AgIn(SeO4)2 [C2/m] by r²SCAN -> formation energy per atom -0.88 eV per atom